First-principles data

CaRh2Si2 (space group I4/mmm), electrons by HSE06 + spin-orbit coupling → 600 K Seebeck coefficient when doped to 1e+18 carriers per cubic centimeter 2 μV K⁻¹, 600 K Seebeck coefficient when doped to 1e+19 carriers per cubic centimeter 2 μV K⁻¹, 600 K Seebeck coefficient when doped to 1e+20 carriers per cubic centimeter 2 μV K⁻¹, 600 K Seebeck coefficient when doped to 1e+21 carriers per cubic centimeter 3 μV K⁻¹
Pb2O3 (space group Cmcm), electrons by r2SCAN + spin-orbit coupling → 600 K Seebeck coefficient when doped to 1e+18 carriers per cubic centimeter -501 μV K⁻¹, 600 K Seebeck coefficient when doped to 1e+19 carriers per cubic centimeter -305 μV K⁻¹, 600 K Seebeck coefficient when doped to 1e+20 carriers per cubic centimeter -131 μV K⁻¹, 600 K Seebeck coefficient when doped to 1e+21 carriers per cubic centimeter -50 μV K⁻¹
MgZnSe2 (space group I-42d), electrons by r2SCAN + spin-orbit coupling → 600 K Seebeck coefficient when doped to 1e+18 carriers per cubic centimeter -365 μV K⁻¹, 600 K Seebeck coefficient when doped to 1e+19 carriers per cubic centimeter -180 μV K⁻¹, 600 K Seebeck coefficient when doped to 1e+20 carriers per cubic centimeter -56 μV K⁻¹
Al2SiTe (space group I-42d), holes by HSE06 + spin-orbit coupling → 600 K Seebeck coefficient when doped to 1e+18 carriers per cubic centimeter 590 μV K⁻¹, 600 K Seebeck coefficient when doped to 1e+19 carriers per cubic centimeter 395 μV K⁻¹, 600 K Seebeck coefficient when doped to 1e+20 carriers per cubic centimeter 220 μV K⁻¹, 600 K Seebeck coefficient when doped to 1e+21 carriers per cubic centimeter 90 μV K⁻¹
SrZrF6 (space group Cmme), electron carriers by HSE06 + spin-orbit coupling (remark: The electrons are so heavy that they may hop rather than move in bands, which the calculation assumes) → 600 K Seebeck coefficient when doped to 1e+18 carriers per cubic centimeter -810 μV K⁻¹, 600 K Seebeck coefficient when doped to 1e+19 carriers per cubic centimeter -611 μV K⁻¹, 600 K Seebeck coefficient when doped to 1e+20 carriers per cubic centimeter -413 μV K⁻¹, 600 K Seebeck coefficient when doped to 1e+21 carriers per cubic centimeter -212 μV K⁻¹
NASICON-type NaZr2(PO4)3, p-type carriers by r2SCAN + spin-orbit coupling → 600 K Seebeck coefficient when doped to 1e+18 carriers per cubic centimeter 690 μV K⁻¹, 600 K Seebeck coefficient when doped to 1e+19 carriers per cubic centimeter 492 μV K⁻¹, 600 K Seebeck coefficient when doped to 1e+20 carriers per cubic centimeter 295 μV K⁻¹, 600 K Seebeck coefficient when doped to 1e+21 carriers per cubic centimeter 107 μV K⁻¹
tetragonal perovskite BaTiO3, p-type carriers by r2SCAN + spin-orbit coupling → 600 K Seebeck coefficient when doped to 1e+18 carriers per cubic centimeter 717 μV K⁻¹, 600 K Seebeck coefficient when doped to 1e+19 carriers per cubic centimeter 518 μV K⁻¹, 600 K Seebeck coefficient when doped to 1e+20 carriers per cubic centimeter 321 μV K⁻¹, 600 K Seebeck coefficient when doped to 1e+21 carriers per cubic centimeter 131 μV K⁻¹
Zn2Ge3O8 (space group P4_332), electron carriers by HSE06 + spin-orbit coupling → 600 K Seebeck coefficient when doped to 1e+18 carriers per cubic centimeter -429 μV K⁻¹, 600 K Seebeck coefficient when doped to 1e+19 carriers per cubic centimeter -237 μV K⁻¹, 600 K Seebeck coefficient when doped to 1e+20 carriers per cubic centimeter -83 μV K⁻¹
KCuThS3 (space group Cmcm), electron carriers by HSE06 + spin-orbit coupling → 600 K Seebeck coefficient when doped to 1e+18 carriers per cubic centimeter -580 μV K⁻¹, 600 K Seebeck coefficient when doped to 1e+19 carriers per cubic centimeter -383 μV K⁻¹, 600 K Seebeck coefficient when doped to 1e+20 carriers per cubic centimeter -194 μV K⁻¹, 600 K Seebeck coefficient when doped to 1e+21 carriers per cubic centimeter -65 μV K⁻¹
tetragonal CsN3, electron carriers by HSE06 + spin-orbit coupling → 600 K Seebeck coefficient when doped to 1e+18 carriers per cubic centimeter -699 μV K⁻¹, 600 K Seebeck coefficient when doped to 1e+19 carriers per cubic centimeter -501 μV K⁻¹, 600 K Seebeck coefficient when doped to 1e+20 carriers per cubic centimeter -306 μV K⁻¹, 600 K Seebeck coefficient when doped to 1e+21 carriers per cubic centimeter -128 μV K⁻¹
Ba3AlP3 (space group Cmce), electron carriers by HSE06 + spin-orbit coupling → 600 K Seebeck coefficient when doped to 1e+18 carriers per cubic centimeter -550 μV K⁻¹, 600 K Seebeck coefficient when doped to 1e+19 carriers per cubic centimeter -353 μV K⁻¹, 600 K Seebeck coefficient when doped to 1e+20 carriers per cubic centimeter -169 μV K⁻¹, 600 K Seebeck coefficient when doped to 1e+21 carriers per cubic centimeter -53 μV K⁻¹
ordered Cd0.5Zn0.5Te0.5Se0.5 (space group Cc), p-type carriers by r2SCAN + spin-orbit coupling → 600 K Seebeck coefficient when doped to 1e+18 carriers per cubic centimeter 564 μV K⁻¹, 600 K Seebeck coefficient when doped to 1e+19 carriers per cubic centimeter 369 μV K⁻¹, 600 K Seebeck coefficient when doped to 1e+20 carriers per cubic centimeter 196 μV K⁻¹, 600 K Seebeck coefficient when doped to 1e+21 carriers per cubic centimeter 74 μV K⁻¹
ScAl3C3 (space group P63/mmc), holes by r2SCAN + spin-orbit coupling (remark: The undoped crystal's own electrons and holes change the coefficient by 10 μV/K or more up to 10¹⁹ per cm³ at 600 K and up to 10²⁰ at 900 K, and the second set's often at heavier doping and lower temperature too. Those values, of which some even have their sign reversed, hang on the gap, and on giving electrons and holes the same relaxation time. r2SCAN usually makes a gap too narrow. HSE06 gives these bands a gap of 0.74 eV) → 600 K Seebeck coefficient when doped to 1e+19 carriers per cubic centimeter 238 μV K⁻¹, 600 K Seebeck coefficient when doped to 1e+20 carriers per cubic centimeter 132 μV K⁻¹
ordered AgAlSe1.5S0.5 (space group C2), p-type carriers by HSE06 + spin-orbit coupling → 600 K Seebeck coefficient when doped to 1e+18 carriers per cubic centimeter 733 μV K⁻¹, 600 K Seebeck coefficient when doped to 1e+19 carriers per cubic centimeter 535 μV K⁻¹, 600 K Seebeck coefficient when doped to 1e+20 carriers per cubic centimeter 341 μV K⁻¹, 600 K Seebeck coefficient when doped to 1e+21 carriers per cubic centimeter 163 μV K⁻¹
InCl3 (space group C2/m), electron carriers by r2SCAN + spin-orbit coupling → 600 K Seebeck coefficient when doped to 1e+18 carriers per cubic centimeter -517 μV K⁻¹, 600 K Seebeck coefficient when doped to 1e+19 carriers per cubic centimeter -322 μV K⁻¹, 600 K Seebeck coefficient when doped to 1e+20 carriers per cubic centimeter -153 μV K⁻¹, 600 K Seebeck coefficient when doped to 1e+21 carriers per cubic centimeter -81 μV K⁻¹
TeSe4 (space group Cc), p-type carriers by HSE06 + spin-orbit coupling → 600 K Seebeck coefficient when doped to 1e+18 carriers per cubic centimeter 619 μV K⁻¹, 600 K Seebeck coefficient when doped to 1e+19 carriers per cubic centimeter 420 μV K⁻¹, 600 K Seebeck coefficient when doped to 1e+20 carriers per cubic centimeter 223 μV K⁻¹, 600 K Seebeck coefficient when doped to 1e+21 carriers per cubic centimeter 52 μV K⁻¹
Cd2Os(CN)6 (space group P-31m), p-type carriers by r2SCAN + spin-orbit coupling → 600 K Seebeck coefficient when doped to 1e+18 carriers per cubic centimeter 658 μV K⁻¹, 600 K Seebeck coefficient when doped to 1e+19 carriers per cubic centimeter 460 μV K⁻¹, 600 K Seebeck coefficient when doped to 1e+20 carriers per cubic centimeter 270 μV K⁻¹, 600 K Seebeck coefficient when doped to 1e+21 carriers per cubic centimeter 116 μV K⁻¹
SrO2 (space group C2/c), p-type carriers by r2SCAN + spin-orbit coupling → 600 K Seebeck coefficient when doped to 1e+18 carriers per cubic centimeter 863 μV K⁻¹, 600 K Seebeck coefficient when doped to 1e+19 carriers per cubic centimeter 665 μV K⁻¹, 600 K Seebeck coefficient when doped to 1e+20 carriers per cubic centimeter 467 μV K⁻¹, 600 K Seebeck coefficient when doped to 1e+21 carriers per cubic centimeter 270 μV K⁻¹
V2O5 (space group Fdd2), electron carriers by HSE06 + spin-orbit coupling → 600 K Seebeck coefficient when doped to 1e+18 carriers per cubic centimeter -756 μV K⁻¹, 600 K Seebeck coefficient when doped to 1e+19 carriers per cubic centimeter -557 μV K⁻¹, 600 K Seebeck coefficient when doped to 1e+20 carriers per cubic centimeter -359 μV K⁻¹, 600 K Seebeck coefficient when doped to 1e+21 carriers per cubic centimeter -164 μV K⁻¹
double perovskite Ba2YNbO6, electron carriers by HSE06 + spin-orbit coupling → 600 K Seebeck coefficient when doped to 1e+18 carriers per cubic centimeter -731 μV K⁻¹, 600 K Seebeck coefficient when doped to 1e+19 carriers per cubic centimeter -532 μV K⁻¹, 600 K Seebeck coefficient when doped to 1e+20 carriers per cubic centimeter -335 μV K⁻¹, 600 K Seebeck coefficient when doped to 1e+21 carriers per cubic centimeter -142 μV K⁻¹
BaSrCaMgSi2O8 (space group P3m1), p-type carriers by r2SCAN + spin-orbit coupling → 600 K Seebeck coefficient when doped to 1e+18 carriers per cubic centimeter 840 μV K⁻¹, 600 K Seebeck coefficient when doped to 1e+19 carriers per cubic centimeter 642 μV K⁻¹, 600 K Seebeck coefficient when doped to 1e+20 carriers per cubic centimeter 444 μV K⁻¹, 600 K Seebeck coefficient when doped to 1e+21 carriers per cubic centimeter 246 μV K⁻¹
Ag3Sc3TiS8 (space group R-3m), electron carriers by r2SCAN + spin-orbit coupling (remark: The undoped crystal's own electrons and holes change the coefficient by 10 μV/K or more up to 10¹⁸ per cm³ at 600 K and up to 10¹⁹ at 900 K, and the second set's often at heavier doping and lower temperature too. Those values, of which some even have their sign reversed, hang on the gap, and on giving electrons and holes the same relaxation time. r2SCAN usually makes a gap too narrow. HSE06 gives these bands a gap of 1.61 eV) → 600 K Seebeck coefficient when doped to 1e+18 carriers per cubic centimeter -749 μV K⁻¹, 600 K Seebeck coefficient when doped to 1e+19 carriers per cubic centimeter -584 μV K⁻¹, 600 K Seebeck coefficient when doped to 1e+20 carriers per cubic centimeter -386 μV K⁻¹, 600 K Seebeck coefficient when doped to 1e+21 carriers per cubic centimeter -189 μV K⁻¹
LaBi5O9 (space group Cm), holes by r2SCAN + spin-orbit coupling (remark: The undoped crystal's own electrons and holes change the coefficient by 10 μV/K or more up to 10¹⁸ per cm³ at 900 K, and the second set's often at heavier doping and lower temperature too. Those values hang on the gap, and on giving electrons and holes the same relaxation time. r2SCAN usually makes a gap too narrow. HSE06 gives these bands a gap of 2.06 eV) → 600 K Seebeck coefficient when doped to 1e+18 carriers per cubic centimeter 730 μV K⁻¹, 600 K Seebeck coefficient when doped to 1e+19 carriers per cubic centimeter 532 μV K⁻¹, 600 K Seebeck coefficient when doped to 1e+20 carriers per cubic centimeter 332 μV K⁻¹, 600 K Seebeck coefficient when doped to 1e+21 carriers per cubic centimeter 123 μV K⁻¹
CaLu2O4 (space group Cmcm), p-type carriers by r2SCAN + spin-orbit coupling → 600 K Seebeck coefficient when doped to 1e+18 carriers per cubic centimeter 726 μV K⁻¹, 600 K Seebeck coefficient when doped to 1e+19 carriers per cubic centimeter 528 μV K⁻¹, 600 K Seebeck coefficient when doped to 1e+20 carriers per cubic centimeter 332 μV K⁻¹, 600 K Seebeck coefficient when doped to 1e+21 carriers per cubic centimeter 151 μV K⁻¹
Dy2B4C (space group Immm), electron carriers by r2SCAN + spin-orbit coupling (remark: The undoped crystal's own electrons and holes change the coefficient by 10 μV/K or more up to 10²¹ per cm³ at 300 K, up to 10²¹ at 600 K and up to 10²¹ at 900 K, and the second set's often at heavier doping and lower temperature too. Those values hang on the overlap, and on giving electrons and holes the same relaxation time. r2SCAN can close a real gap) → 600 K Seebeck coefficient when doped to 1e+18 carriers per cubic centimeter -7 μV K⁻¹, 600 K Seebeck coefficient when doped to 1e+19 carriers per cubic centimeter -7 μV K⁻¹, 600 K Seebeck coefficient when doped to 1e+20 carriers per cubic centimeter -7 μV K⁻¹, 600 K Seebeck coefficient when doped to 1e+21 carriers per cubic centimeter -5 μV K⁻¹
TbCl2F (space group C2/c), electron carriers by HSE06 hybrid DFT → 600 K Seebeck coefficient when doped to 1e+18 carriers per cubic centimeter -742 μV K⁻¹, 600 K Seebeck coefficient when doped to 1e+19 carriers per cubic centimeter -544 μV K⁻¹, 600 K Seebeck coefficient when doped to 1e+20 carriers per cubic centimeter -349 μV K⁻¹, 600 K Seebeck coefficient when doped to 1e+21 carriers per cubic centimeter -169 μV K⁻¹
Hf2Pt2InSb (space group I-42d), p-type carriers by r2SCAN + spin-orbit coupling (remark: The undoped crystal's own electrons and holes change the coefficient by 10 μV/K or more up to 10¹⁸ per cm³ at 900 K, and the second set's often at heavier doping and lower temperature too. Those values hang on the gap, and on giving electrons and holes the same relaxation time. HSE06 gives these bands a gap of 1.10 eV) → 600 K Seebeck coefficient when doped to 1e+18 carriers per cubic centimeter 628 μV K⁻¹, 600 K Seebeck coefficient when doped to 1e+19 carriers per cubic centimeter 431 μV K⁻¹, 600 K Seebeck coefficient when doped to 1e+20 carriers per cubic centimeter 238 μV K⁻¹, 600 K Seebeck coefficient when doped to 1e+21 carriers per cubic centimeter 83 μV K⁻¹
Ba3Al2P4 (space group C2/c), electron carriers by HSE06 + spin-orbit coupling → 600 K Seebeck coefficient when doped to 1e+18 carriers per cubic centimeter -646 μV K⁻¹, 600 K Seebeck coefficient when doped to 1e+19 carriers per cubic centimeter -448 μV K⁻¹, 600 K Seebeck coefficient when doped to 1e+20 carriers per cubic centimeter -254 μV K⁻¹, 600 K Seebeck coefficient when doped to 1e+21 carriers per cubic centimeter -88 μV K⁻¹
CdSnGeAsP (space group P1), p-type carriers by r2SCAN + spin-orbit coupling (remark: The undoped crystal's own electrons and holes change the coefficient by 10 μV/K or more up to 10²⁰ per cm³ at 300 K, up to 10²⁰ at 600 K and up to 10²⁰ at 900 K, and the second set's often at heavier doping and lower temperature too. Those values, of which some even have their sign reversed, hang on the overlap, and on giving electrons and holes the same relaxation time. r2SCAN can close a real gap. HSE06 gives these bands a gap of 0.04 eV) → 600 K Seebeck coefficient when doped to 1e+18 carriers per cubic centimeter -37 μV K⁻¹, 600 K Seebeck coefficient when doped to 1e+19 carriers per cubic centimeter -30 μV K⁻¹, 600 K Seebeck coefficient when doped to 1e+20 carriers per cubic centimeter 39 μV K⁻¹, 600 K Seebeck coefficient when doped to 1e+21 carriers per cubic centimeter 63 μV K⁻¹
Re2SbO6 (space group C2/c), electron carriers by r2SCAN + spin-orbit coupling (remark: The undoped crystal's own electrons and holes change the coefficient by 10 μV/K or more up to 10²¹ per cm³ at 300 K, up to 10²¹ at 600 K and up to 10²¹ at 900 K, and the second set's often at heavier doping and lower temperature too. Those values hang on the overlap, and on giving electrons and holes the same relaxation time. r2SCAN can close a real gap. HSE06 gives these bands no gap) → 600 K Seebeck coefficient when doped to 1e+18 carriers per cubic centimeter -14 μV K⁻¹, 600 K Seebeck coefficient when doped to 1e+19 carriers per cubic centimeter -13 μV K⁻¹, 600 K Seebeck coefficient when doped to 1e+20 carriers per cubic centimeter -13 μV K⁻¹, 600 K Seebeck coefficient when doped to 1e+21 carriers per cubic centimeter -3 μV K⁻¹
HfS2 (space group R-3m), p-type carriers by r2SCAN + spin-orbit coupling (remark: The undoped crystal's own electrons and holes change the coefficient by 10 μV/K or more up to 10¹⁸ per cm³ at 900 K, and the second set's often at heavier doping and lower temperature too. Those values hang on the gap, and on giving electrons and holes the same relaxation time. r2SCAN usually makes a gap too narrow. HSE06 gives these bands a gap of 1.75 eV) → 600 K Seebeck coefficient when doped to 1e+18 carriers per cubic centimeter 682 μV K⁻¹, 600 K Seebeck coefficient when doped to 1e+19 carriers per cubic centimeter 484 μV K⁻¹, 600 K Seebeck coefficient when doped to 1e+20 carriers per cubic centimeter 287 μV K⁻¹, 600 K Seebeck coefficient when doped to 1e+21 carriers per cubic centimeter 107 μV K⁻¹
BaYCuSeS2 (space group Cmcm), electron carriers by r2SCAN + spin-orbit coupling → 600 K Seebeck coefficient when doped to 1e+18 carriers per cubic centimeter -545 μV K⁻¹, 600 K Seebeck coefficient when doped to 1e+19 carriers per cubic centimeter -348 μV K⁻¹, 600 K Seebeck coefficient when doped to 1e+20 carriers per cubic centimeter -163 μV K⁻¹, 600 K Seebeck coefficient when doped to 1e+21 carriers per cubic centimeter -46 μV K⁻¹